Simulation summary

r2SCAN+rVV10 run on triclinic CdIn30S8Se40Tc (space group P1) finished: cell volume = 2002 Å³, number of atoms in the cell = 80
r²SCAN run on tetragonal intermetallic BaAuIn3 (space group I4mm) finished: cell volume (Z = 2) = 278.7 Å³
r2SCAN+rVV10 run on MgZn4O5 (space group I-4m2) finished: cell volume (20 atoms) = 234.0 Å³
SCAN run on pyrite-type GeN2 finished: cell volume = 103.5 Å³, number of formula units Z = 4
B3LYP run on CsCl-type AuEr finished: cell volume (Z = 1) = 46.70 Å³
r²SCAN run on KBi2CuS4 (space group Cmc21) finished: cell volume (32 atoms) = 796.8 Å³
r2SCAN+rVV10 run on tetragonal intermetallic Hf2In5 (space group P4/mbm) finished: cell volume = 320.3 Å³, number of atoms in the cell = 14
r²SCAN run on orthorhombic IrO8PTl2 (space group Cmmm) finished: cell volume = 282.2 Å³, number of formula units Z = 2
r²SCAN run on Mg2CdZnO4 (space group R-3m) finished: cell volume (hexagonal axes) = 248.2 Å³, number of formula units Z = 3
LDA run on YAgS2 (space group P-421m) finished: cell volume = 163.3 Å³, number of atoms in the cell = 8
r2SCAN+D3(BJ)+SOC run on tetragonal CdIn2La2Mg2Zn (space group P-4m2) finished: cell volume (8 atoms) = 198.0 Å³
MACE-MPA-0 (machine-learned potential) run on trigonal tin oxide (SnO2) (space group P3_221) finished: cell volume (9 atoms) = 174.2 Å³, volume per atom = 19.36 Å³
rSCAN run on CuInSe2 (space group P-4m2) finished: cell volume (4 atoms) = 98.17 Å³, volume per atom = 24.54 Å³
PET-OMat-S (machine-learned potential) run on cubic cesium aluminum oxide (CsAlO2) (space group Fd-3m) finished: cell volume (32 atoms) = 552.5 Å³
MS1 run on C15 Al2Y finished: cell volume (24 atoms) = 489.4 Å³
r2SCAN+rVV10 run on Ba2Ac2GeS3 (space group Pmma) finished: cell volume (16 atoms) = 511.5 Å³
r²SCAN run on orthorhombic ytterbium nickel hydride (YbNiH5) (space group Immm) finished: cell volume (14 atoms) = 109.1 Å³
PBEsol run on orthorhombic barium aluminum germanide (Ba3Al2Ge2) (space group Immm) finished: cell volume = 430.4 Å³, number of atoms in the cell = 14, volume per atom = 30.75 Å³
vdW-DF2 run on Sc3Cu3SeS5 (space group P31m) finished: cell volume (Z = 1) = 246.0 Å³, volume per atom = 20.50 Å³
LDA run on rhombohedral Pb2Se3TeZn2 (space group R3m) finished: cell volume (hexagonal axes) = 707.4 Å³, number of formula units Z = 3, volume per atom = 29.48 Å³
LDA run on CoPt2Ni (space group P3m1) finished: cell volume (4 atoms) = 51.16 Å³, volume per atom = 12.79 Å³
r²SCAN run on rhombohedral Ag3FS (space group R3) finished: cell volume (hexagonal axes, Z = 3) = 289.3 Å³
r2SCAN+rVV10 run on orthorhombic cesium zinc tin telluride (Cs2ZnSnTe4) (space group Fddd) finished: cell volume = 2602 Å³, number of formula units Z = 8
r²SCAN run on Na2ScO6I (space group R-3) finished: cell volume (hexagonal axes, 30 atoms) = 349.5 Å³
HISS run on monoclinic magnesium hafnium nitride (MgHf2N) (space group C2/m) finished: cell volume (Z = 2) = 137.1 Å³, volume per atom = 17.13 Å³
r²SCAN run on orthorhombic intermetallic Ti5Ga (space group Cmmm) finished: cell volume = 199.3 Å³, number of formula units Z = 2
LDA run on Y3O4Br (space group P4/mmm) finished: cell volume (Z = 1) = 127.8 Å³
r²SCAN run on PuFe2 (space group P63/mmc) (remark: doubtful: the cells may be in different spin or electronic states, so their differences needn't come from the stated change) finished: cell volume (Z = 4) = 155.9 Å³
rVV10 run on monoclinic C3N2H4I (space group C2/m) finished: cell volume (40 atoms) = 500.5 Å³
r²SCAN run on orthorhombic tungsten manganese boride (WMnB2) (space group Amm2) finished: cell volume = 76.48 Å³, number of formula units Z = 2
r²SCAN run on Ba4GeP (space group P4/mmm) finished: cell volume = 242.1 Å³, number of formula units Z = 1
HSE06 run on triclinic bismuth zirconium titanium oxide (Bi8Zr3Ti5O28) (space group P1) finished: cell volume = 603.2 Å³, number of formula units Z = 1